formula & space group & case & functional & shortest distance between the two Ge atoms [Å] \\
\hline
Al$_{5}$Ga$_{2}$GeSb$_{8}$ & P1, No. 1 & close pair & DFT (r2SCAN) & 4.388 \\